According to PET-OMat-S (machine-learned potential), beta-quartz GeO2 (P6222) has a unit cell volume (Z = 3) of 151.1 Å³ and a volume per atom of 16.79 Å³. According to rVV10, V₂ZrS₃Se₃ (P3m1) has a cell volume V of 188.3 Å³, a number of atoms in the cell of 9 and a volume per atom of 20.92 Å³.